{"formula": "La2Hf2Ta2N5", "sg": "P-3m1, no. 164", "xc": "r²SCAN", "conventional cell volume (Z = 1) [Å³]": 153.9, "volume per atom [Å³]": 13.99}
{"formula": "Mg2Sc6Fe3Co", "sg": "I4mm, no. 107", "xc": "PET-OMat-S (machine-learned potential)", "conventional cell volume (24 atoms) [Å³]": 432.6, "volume per atom [Å³]": 18.03}
{"formula": "VZnAl2", "sg": "I-4m2, no. 119", "xc": "r²SCAN", "conventional cell volume [Å³]": 113.3, "number of formula units Z": 2}
{"formula": "BaTa4O6", "sg": "P4/mmm", "xc": "r²SCAN", "conventional cell volume (Z = 1) [Å³]": 143.7, "volume per atom [Å³]": 13.06}
{"formula": "VCrS4", "sg": "P-6m2, no. 187", "xc": "rVV10", "conventional cell volume [Å³]": 103.5, "number of formula units Z": 1}
{"formula": "tetragonal perovskite RbTaO3", "sg": "P4mm", "xc": "r²SCAN", "conventional cell volume [Å³]": 66.45, "number of formula units Z": 1}
{"formula": "Hf5Sn3", "sg": "P63/mcm, no. 193", "xc": "r²SCAN", "conventional cell volume [Å³]": 349.1, "number of atoms in the cell": 16}
{"formula": "NiZrS2", "sg": "P2/m", "xc": "r²SCAN", "conventional cell volume [Å³]": 136.2, "number of formula units Z": 2, "volume per atom [Å³]": 17.03}